Within r2SCAN+rVV10, against HSE06's band edges, Pt incorporated on the In sublattice (PtIn) in rhombohedral CdInPSe (No. 160) is found to have a donor transition level below the conduction band minimum of 0.71 eV, an acceptor level above the VBM of 0.97 eV and a trap depth of the deepest defect level, relative to the nearest band edge of 0.66 eV. Co on Ni's site in O1-NiO2 (P-3m1) was studied in r2SCAN+rVV10, against HSE06's band edges, where its donor transition level below the conduction band minimum equals 1.96 eV, its acceptor level above the VBM equals 1.76 eV, its trap depth of the deepest defect level, relative to the nearest band edge equals 0.73 eV, its defect-related photoluminescence (PL) peak energy equals 1.68 eV and its classical barrier for nonradiative carrier capture equals 9.69 eV. Ru on Ti's site in beta-Al2TiO5 (Cmcm) was studied in r2SCAN, against HSE06's band edges, where its donor transition level below the conduction band minimum equals 2.41 eV, its acceptor level above the VBM equals 3.40 eV and its trap depth of the deepest defect level, relative to the nearest band edge equals 2.34 eV. Within r2SCAN, against HSE06's band edges, an interstitial H atom (H<sub>i</sub>) in half-Heusler TiIrSb is found to have a donor transition level below the conduction band minimum of 0.33 eV, an acceptor level above the VBM of 1.36 eV and a trap depth of the deepest defect level, relative to the nearest band edge of 0.33 eV. Within r2SCAN, against HSE06's band edges, interstitial Co in Mg2ZnO3 (P-3m1) is found to have a donor transition level below the conduction band minimum of 0.96 eV and a trap depth of the deepest defect level, relative to the nearest band edge of 2.39 eV.